Computed values

MgI2/GeH heterobilayer / r2SCAN+rVV10 with HSE06 band edges / conduction band lineup (MgI2 measured from GeH) 0.672 eV
ilmenite-type LiTaO3 (R-3) / r2SCAN / mean Bader charge on lithium atoms 0.92 e / mean Bader charge on tantalum atoms 2.96 e / mean Bader charge on oxygen atoms -1.29 e
BeHgMgS3 (Imm2), biaxially strained by -1.5% in the (001) plane / HSE06 / lattice constant a 3.739 Å / cell parameter along the b axis 3.761 Å / c lattice constant 17.29 Å / density 4.510 g cm⁻³ / mean nearest-neighbor separation 2.308 Å / min. Hg–1NN distance 2.525 Å
LiNiRhSb (P4/nmm), (101) surface, non-spin-polarized / PBEsol / vacuum work function 3.22 eV
B4Ga3O12Tb (R32) / r2SCAN / Tb 5d orbital occupancy per atom 1.1 / Tb 5d-band center vs. VBM (occupied states) -3.15 eV / Ga 4s orbital occupancy per atom 0.5 / Ga 4s-band center vs. VBM (occupied states) -6.63 eV / Ga 4p orbital occupancy per atom 0.8 / Ga 4p-band center vs. VBM (occupied states) -4.47 eV
ordered LuMo0.5W0.5N3 (R3) / r2SCAN+rVV10 / calculated E_g 1.66 eV
chalcopyrite-type P2SiZn, native Si interstitial (Si_i), in the growth limit that most favours this defect / r2SCAN with HSE06 band edges / formation energy in the +2 charge state with the Fermi level at the valence band maximum 2.35 eV / formation energy in the +1 charge state with the Fermi level at the valence band maximum 3.54 eV / formation energy in the 0 charge state with the Fermi level at the valence band maximum 4.51 eV / formation energy in the -1 charge state with the Fermi level at the valence band maximum 6.30 eV
B9MgN (R-3m), N 1s, reference: TiN, in space group 225 / r2SCAN / core-level binding energy referenced to the VBM 396.89 eV / ΔBE -0.28 eV / initial-state BE shift -1.80 eV / core-level shift due to final-state effects 1.52 eV
Cu4Ge2Sn2Tb3 (Immm) / r2SCAN / atomic volume 19.0 Å³ per atom
GaLaNi2Si (P4/nmm) / r2SCAN / ε″ (interband, 3 eV) 10 / ε″ (interband, 5 eV) 9.8
B2Cs2HfO9W (C222_1) / r2SCAN / density 4.75 g cm⁻³ / E_compound − E_competing phases 26 meV atom⁻¹ / cohesive energy 6.31 eV per atom
Ag3Ta5 (C2/m) / r2SCAN / atomic volume 17.8 Å³ per atom
B2O6SnZn (R-3) / r2SCAN (on a learned potential's structures, which DFT didn't relax again where its forces were small, with any size correction from that potential's own relaxations) / E_m (Cu_i, lowest-barrier path) 0.538 eV
sodalite-type Al6O12SeSr4 / r2SCAN / frequency of the most intense Raman mode 97 cm^-1 / integrated intensity of the strongest Raman line as a percentage of the total 38 / scattering efficiency of the strongest Raman-active phonon 46 ×10⁻⁹ per cm per sr / total Raman efficiency S_tot 120 ×10⁻⁹ per cm per sr / ⟨ε_∞⟩ 2.76
C8H12CuN4O6V2 (P2_1/c) / HSE06 / calculated E_g 3.12 eV
ordered Ga0.5Al0.5BSb2 (Pmm2), biaxially strained by +1% in the (001) plane / r2SCAN / atomic volume 23.7 Å³ per atom
BaTe3Zr (Pnma) / Slack's formula on r2SCAN+rVV10's elastic constants / lattice thermal conductivity at 300 K from the Slack model 1.6 W m⁻¹ K⁻¹
C3Cr4Ga3Sc2 (C2/c) / r2SCAN / heat of formation -0.42 eV per atom
Ruddlesden-Popper CoO4Sr2 / r2SCAN+U / plasma energy 2.45 eV / root-mean-square Fermi velocity 5.73 ×10⁵ m/s / ρ·λ 47.6 ×10⁻¹⁶ Ω m² / lowest Drude plasma frequency 0.70 eV / maximum Drude plasma frequency 2.95 eV / electrical resistivity times electron mean free path (ρ·λ) for transport along the best axis 32.7 ×10⁻¹⁶ Ω m²
CrF6Mg (P312) / r2SCAN+U / antiferromagnetic transition temperature 2.6 K / magnetic transition temperature (MFA) 3.5 K / Curie–Weiss temperature 0.29 K / magnon energy bandwidth 1.1 meV / largest spin-wave velocity 0.28 km s⁻¹
Cu5Pd4 (I4/mmm), (110) surface, slab thickness = 11.3 Å / HSE06 (remark: doubtful: it includes the strain energy of another functional's geometry) / specific surface energy 1.38 J m-2
Mg4Sn5 (I4/mmm) / r2SCAN / spectral width of the hyperbolic regime 0.00 eV / avg. Im ε_inter for λ from 800 to 2500 nm 80
MgY2 (P4/mmm) / r2SCAN / Fermi-level DOS projected onto Y 4d orbitals (per eV per Y atom) 1.16
KAuNpSe3 (Cmcm) / HSE06 / calculated min. direct gap 1.64 eV
Pd2Pt3V (P2_1/m) / r2SCAN / single-crystal elastic constant C46 5.4 GPa
Np2O5Se2Zr2 (I4/mmm) / r2SCAN / conduction-band effective mass parallel to the ab plane 0.58 mₑ
AgPd4Sc3 (R-3m) / r2SCAN / ε″ (interband, 0.5 eV) 99 / ε″ (interband, 0.75 eV) 32 / ε″ (interband, 1 eV) 16 / ε″ (interband, 1.25 eV) 11 / ε″ (interband, 1.5 eV) 9.0 / ε″ (interband, 2 eV) 6.9
Nb2CoNi3 (P63/mmc) / r2SCAN / volume magnetization μ_0M 0.45 T / P(E_F) 23 %
FHfKSe2 (P2_1/m) / r2SCAN+rVV10 / hole effective mass along the b axis 0.15 mₑ / m_h* along c 3.6 mₑ / m_h* (⊥ bc plane) 43 mₑ
chalcopyrite CdGeP2 (I-42d), carriers: electrons / full matrix elements in PBEsol, on HSE06's bands / electron mobility calculated with full electron–phonon matrix elements 3400 cm2/V·s
Ag2In2GaSn3 (C222) / HSEsol (remark: doubtful: it relaxed to a cell whose proportions differ from the given one's by over 8%) / density of states N(E) averaged over approximately E_F ± 0.4 eV 0.333 states/eV per atom / formation energy referenced to the C222 phases of Ag2In3Sn3 and Ag2Ga3Sn3 5.086 meV atom⁻¹
Br6NaTl2V (R-3) / r2SCAN+U+rVV10 / effective density of states for holes at T = 300 K 2.9e+20 cm^-3 / splitting between the top valence band and the next same-spin band 0.00 eV / magnitude of the VBM offset between spin channels 0.23 eV